Simulation summary

compound	symmetry	functional	result
La4As3Se	P2/c	r2SCAN+rVV10	5d-projected electron count per La site in the occupied bands 1.9; 4f-projected electron count per La site in the occupied bands 0.2; EF-referenced center of mass of the occupied La 4f partial DOS -2.17 eV; 4s-projected electron count per As site in the occupied bands 1.5; EF-referenced center of mass of the occupied As 4s partial DOS -10.36 eV; 4p-projected electron count per As site in the occupied bands 3.8
LaCeSi	I4/mmm	DFT (r2SCAN)	5d-projected electron count per La site in the occupied bands 2.1; EF-referenced center of mass of the occupied La 5d partial DOS -1.47 eV; 4f-projected electron count per La site in the occupied bands 0.1; EF-referenced center of mass of the occupied La 4f partial DOS -1.12 eV; 5d-projected electron count per Ce site in the occupied bands 2.4; EF-referenced center of mass of the occupied Ce 5d partial DOS -1.51 eV
triclinic C24H32CuN4O6	#2	r2SCAN+rVV10	2p-projected electron count per C site in the occupied bands 2.8; VBM-referenced center of mass of the occupied C 2p partial DOS -5.04 eV; 2p-projected electron count per O site in the occupied bands 4.8; VBM-referenced center of mass of the occupied O 2p partial DOS -3.98 eV
orthorhombic WCrNiIr	#47	DFT (r2SCAN)	5d-projected electron count per Ir site in the occupied bands 7.9; EF-referenced center of mass of the occupied Ir 5d partial DOS -3.89 eV
cubic VCrIrAl	#216	DFT (r2SCAN)	3d-projected electron count per V site in the occupied bands 3.8; EF-referenced center of mass of the occupied V 3d partial DOS -2.58 eV; 3d-projected electron count per Cr site in the occupied bands 5.2; EF-referenced center of mass of the occupied Cr 3d partial DOS -2.20 eV; 5d-projected electron count per Ir site in the occupied bands 8.0; EF-referenced center of mass of the occupied Ir 5d partial DOS -4.09 eV
orthorhombic Y6Pt5Au	#65	DFT (r2SCAN)	4d-projected electron count per Y site in the occupied bands 2.1; EF-referenced center of mass of the occupied Y 4d partial DOS -3.01 eV; 5d-projected electron count per Pt site in the occupied bands 9.0; EF-referenced center of mass of the occupied Pt 5d partial DOS -3.48 eV; 5d-projected electron count per Au site in the occupied bands 9.6; EF-referenced center of mass of the occupied Au 5d partial DOS -5.28 eV
monoclinic CrCl2F4	#12	r2SCAN+rVV10	3d-projected electron count per Cr site in the occupied bands 3.8; EF-referenced center of mass of the occupied Cr 3d partial DOS -3.14 eV; 3p-projected electron count per Cl site in the occupied bands 4.6; EF-referenced center of mass of the occupied Cl 3p partial DOS -3.34 eV; 2p-projected electron count per F site in the occupied bands 5.5; EF-referenced center of mass of the occupied F 2p partial DOS -4.11 eV
C14H11AgN6O3	P-1	r2SCAN+rVV10	2p-projected electron count per N site in the occupied bands 3.3; VBM-referenced center of mass of the occupied N 2p partial DOS -5.18 eV; 1s-projected electron count per H site in the occupied bands 0.6; VBM-referenced center of mass of the occupied H 1s partial DOS -6.73 eV
tetragonal Mg5InSn4	#123	DFT (r2SCAN)	5s-projected electron count per In site in the occupied bands 1.6; EF-referenced center of mass of the occupied In 5s partial DOS -5.27 eV; 5p-projected electron count per In site in the occupied bands 2.7; EF-referenced center of mass of the occupied In 5p partial DOS -3.04 eV; 5s-projected electron count per Sn site in the occupied bands 1.8; EF-referenced center of mass of the occupied Sn 5s partial DOS -7.10 eV
Ta2NbPd8	C2/m	DFT (r2SCAN)	5d-projected electron count per Ta site in the occupied bands 3.7; EF-referenced center of mass of the occupied Ta 5d partial DOS -3.29 eV; 4d-projected electron count per Nb site in the occupied bands 4.0; EF-referenced center of mass of the occupied Nb 4d partial DOS -2.92 eV; 4d-projected electron count per Pd site in the occupied bands 9.2; EF-referenced center of mass of the occupied Pd 4d partial DOS -3.67 eV
monoclinic PuBrF6	#12	r2SCAN+rVV10	2p-projected electron count per F site in the occupied bands 5.3; VBM-referenced center of mass of the occupied F 2p partial DOS -3.78 eV
monoclinic NpCl3F	#12	r2SCAN+rVV10	2p-projected electron count per F site in the occupied bands 5.3; VBM-referenced center of mass of the occupied F 2p partial DOS -4.24 eV